DFT results

Formula & Space group & Functional & r2SCAN isobaric heat capacity at room temperature [J/(mol K)] \\
\hline
PbSnSe2 & R-3m & r2SCAN+rVV10, quasi-harmonic to first order, at constant pressure, with the electrons' part, if any & 105.2 \\